{"compound": "PbSnSSe", "space_group": "R3m, No. 160", "method": "r²SCAN", "lattice parameter along the a axis [Å]": 4.235, "c-axis length [Å]": 21.04, "density [g/cc]": 6.661, "average nearest-neighbor distance ⟨d_NN⟩ [Å]": 2.906}
{"compound": "PtTe2 (platinum ditelluride)", "space_group": "P-3m1, No. 164", "method": "LDA", "remark": "doubtful", "average v_F [10⁵ m/s]": 5.613}
{"compound": "Pb7S2Se2Te3", "space_group": "R-3m, No. 166", "method": "HSE06", "calculated band-gap energy [eV]": 0.94}
{"compound": "infinite-layer LaNiO2", "system": "-2% biaxial strain in the (100) plane", "method": "PBEsol", "lowest zone-center optical phonon frequency (negative if imaginary) [cm⁻¹]": 112.9}
{"compound": "KIBr", "space_group": "C2/m", "method": "r²SCAN+rVV10", "mean net atomic charge of K from Bader analysis [e]": 0.84, "mean net atomic charge of I from Bader analysis [e]": -0.11, "mean net atomic charge of Br from Bader analysis [e]": -0.73}
{"compound": "ludwigite-type Ni2MnO2(BO3)", "method": "r²SCAN+U", "m*_DOS (electrons) [m₀]": 5.7, "N_c at 300 K [per cm³]": 3.4e+20, "separation between the lowest conduction band and the next one of the same spin [eV]": 0.00, "m_h [m₀]": 6.2, "m_dh* [m₀]": 10, "valence-band effective DOS at 300 K [per cm³]": 8.4e+20}
{"compound": "AlVO4 (aluminum orthovanadate)", "space_group": "C2/m, No. 12", "system": "point defect Si_{Al}", "method": "r²SCAN with HSE06 band edges", "remark": "further charges may be stable", "luminescence band width at 300 K for capture of a hole by the defect with charge 0 [eV]": 0.62}
{"compound": "AgTeSe3", "space_group": "C2/m, No. 12", "method": "r²SCAN+rVV10", "Bader volume averaged over Ag sites [Å3]": 21.7, "Bader volume averaged over Te sites [Å3]": 32.2, "Bader volume averaged over Se sites [Å3]": 29.1}
{"compound": "GaAlN2", "space_group": "R3m", "system": "+2.4% biaxial strain in the (0001) plane", "method": "PBEsol", "ΔE vs. the undeformed cell [meV per atom]": 16.70, "average in-plane normal stress (+ tensile, − compressive) [GPa]": 10.20}
{"compound": "Sr16Cu8O23", "space_group": "P-1, No. 2", "method": "r²SCAN+U", "net magnetization [μ_B/atom]": 0.00}
{"compound": "YTiCo4", "space_group": "F-43m, No. 216", "method": "r²SCAN", "remark": "metallic, and in good metals electrons carry most of the heat", "bulk-to-shear modulus ratio": 3.34, "P-wave velocity V_P [km s⁻¹]": 5.10, "speed of sound (transverse waves) [km s⁻¹]": 2.36, "mean acoustic wave velocity [km s⁻¹]": 2.66, "Debye temperature (Θ_D) [K]": 328, "minimum lattice thermal conductivity [W/(m·K)]": 0.94}
{"compound": "Sr2RhO3", "space_group": "Immm, No. 71", "method": "r²SCAN + spin-orbit coupling", "local orbital moment on Rh for spin quantisation along the c axis [Bohr magnetons]": 0.098}
{"compound": "LiCa2Mn2Si5O14(OH)", "space_group": "P-1", "method": "r²SCAN+U", "second-order elastic constant C11 [GPa]": 176, "second-order elastic constant C12 [GPa]": 53.7, "second-order elastic constant C13 [GPa]": 49.9, "second-order elastic constant C22 [GPa]": 186, "second-order elastic constant C23 [GPa]": 74.2, "second-order elastic constant C33 [GPa]": 213}
{"compound": "PdMo13S26", "space_group": "R3", "method": "r²SCAN+rVV10", "average volume per atom [Å³ per atom]": 18.5}
{"compound": "Fe2Ge3", "space_group": "R-3c", "method": "r²SCAN", "main component V_zz of the EFG tensor at Fe [×10²¹ V/m²]": -2.24, "electric field gradient asymmetry η at the iron nucleus": 0.00, "main component V_zz of the EFG tensor at Ge [×10²¹ V/m²]": 18.6, "electric field gradient asymmetry η at the germanium nucleus": 0.77, "absolute value of the nuclear quadrupole coupling constant of germanium [MHz]": 88.1, "highest nuclear quadrupole resonance frequency of germanium [MHz]": 13.9}
{"compound": "Rb3AuSi4", "space_group": "Pmmn, No. 59", "system": "at 300 K", "method": "r²SCAN", "upper cut-off frequency enclosing 50% of the integrated spectral thermal conductivity κ(ω) [cm⁻¹]": 27, "upper cut-off frequency enclosing 90% of the integrated spectral thermal conductivity κ(ω) [cm⁻¹]": 77}
{"compound": "ZnNbO3F", "space_group": "C2/m", "system": "(001) surface, ending in O over O and ZnNbF, from the bulk band edges", "method": "r²SCAN", "VBM depth below vacuum [eV]": 7.12}
{"compound": "BaAuP", "space_group": "P63/mmc", "method": "r²SCAN", "root mean square Fermi velocity [10⁵ m/s]": 3.94, "ω_p,a [eV]": 1.21, "ω_p (E ∥ b) [eV]": 1.21, "ω_p,c [eV]": 0.60}
{"compound": "Y3Ir2Ga9", "space_group": "Immm, No. 71", "method": "r²SCAN", "plasma frequency [eV]": 2.91, "√⟨v_F²⟩ [×10⁵ m/s]": 4.75, "product of resistivity and mean free path [×10⁻¹⁶ Ω m²]": 31.2, "ħω_p,min [eV]": 2.76, "max. plasma freq. [eV]": 3.18, "figure of merit ρλ along the optimal transport axis [×10⁻¹⁶ Ω m²]": 27.7}
{"compound": "Cu4CdZnSn2S8", "space_group": "P-42m", "system": "holes", "method": "r²SCAN + spin-orbit coupling", "remark": "The undoped crystal's own electrons and holes change the coefficient by 10 μV/K or more up to 10¹⁹ per cm³ at 600 K and up to 10²⁰ at 900 K, and the second set's often at heavier doping and lower temperature too. Those values, of which some even have their sign reversed, hang on the gap, and on giving electrons and holes the same relaxation time. r2SCAN usually makes a gap too narrow. HSE06 gives these bands a gap of 1.13 eV", "thermopower at 300 K for a doping level of 1e+18 cm⁻³ [μV/K]": 576, "thermopower at 300 K for a doping level of 1e+19 cm⁻³ [μV/K]": 385, "thermopower at 300 K for a doping level of 1e+20 cm⁻³ [μV/K]": 208, "thermopower at 300 K for a doping level of 1e+21 cm⁻³ [μV/K]": 68}
{"compound": "beta-iron(III) molybdate", "method": "r²SCAN+U", "minimum site-exchange energy of two unlike atoms [eV]": 3.25}
{"compound": "Ta2NbB4", "space_group": "Immm", "method": "r²SCAN", "second-order elastic constant C11 [GPa]": 591, "second-order elastic constant C12 [GPa]": 183, "second-order elastic constant C13 [GPa]": 140, "second-order elastic constant C22 [GPa]": 510, "second-order elastic constant C23 [GPa]": 182, "second-order elastic constant C33 [GPa]": 599}
{"compound": "Ba4SbP2", "space_group": "I-42d, No. 122", "method": "r²SCAN+rVV10", "DOS(E_F) [per eV per atom]": 1.00}
{"compound": "Y4Ga3Sn", "space_group": "Pmm2, No. 25", "method": "r²SCAN", "net magnetization [μ_B/atom]": 0.14}
{"compound": "TiTa2C", "space_group": "P4/nmm", "method": "PBEsol", "B_0 [GPa]": 215}
{"compound": "CdAl4As4S", "space_group": "R3m, No. 160", "system": "-1% biaxial strain in the (10-10) plane", "method": "HSE06", "calculated smallest valence-to-conduction band gap at the same k-point [eV]": 2.462}
{"compound": "NaScCl4", "space_group": "Pbcn, No. 60", "method": "r²SCAN+rVV10", "minimum Sc–Cl interatomic distance [Å]": 2.40, "minimum Na–Cl interatomic distance [Å]": 2.75}
{"compound": "LiPdH2F8", "space_group": "P-1, No. 2", "method": "r²SCAN+rVV10", "main component V_zz of the EFG tensor at Li [×10²¹ V/m²]": -0.088, "electric field gradient asymmetry η at the lithium nucleus": 0.75, "absolute value of the nuclear quadrupole coupling constant of lithium [MHz]": 0.085, "highest nuclear quadrupole resonance frequency of lithium [MHz]": 0.047, "main component V_zz of the EFG tensor at H [×10²¹ V/m²]": 3.64, "electric field gradient asymmetry η at the hydrogen nucleus": 0.01}
{"compound": "ZnGa2O4(100) [Fd-3m]/Cu2ZnSiTe4(001) [I-42m] heterojunction", "method": "r²SCAN+rVV10 with HSE06 band edges", "hole barrier from ZnGa2O4 into Cu2ZnSiTe4 [eV]": -3.22, "electron barrier from Cu2ZnSiTe4 into ZnGa2O4 [eV]": 0.318}
{"compound": "V3W2", "space_group": "C2/m", "method": "PBEsol", "B_0 [GPa]": 247}
{"compound": "La2Rh3CuSn4", "space_group": "P-4m2, No. 115", "system": "119Sn Mössbauer spectroscopy", "method": "r²SCAN", "average Mössbauer isomer shift (IS) referenced to CaSnO3 or SnO2 [mm/s]": 1.68}
{"compound": "NiP", "space_group": "Pbca", "system": "holes", "method": "r²SCAN + spin-orbit coupling", "remark": "The undoped crystal's own electrons and holes change the coefficient by 10 μV/K or more up to 10²¹ per cm³ at 300 K, up to 10²¹ at 600 K and up to 10²¹ at 900 K, and the second set's often at heavier doping and lower temperature too. Those values, of which some even have their sign reversed, hang on the overlap, and on giving electrons and holes the same relaxation time. r2SCAN can close a real gap. HSE06 gives these bands no gap", "thermopower at 900 K for a doping level of 1e+18 cm⁻³ [μV/K]": -12, "thermopower at 900 K for a doping level of 1e+19 cm⁻³ [μV/K]": -12, "thermopower at 900 K for a doping level of 1e+20 cm⁻³ [μV/K]": -11, "thermopower at 900 K for a doping level of 1e+21 cm⁻³ [μV/K]": -5}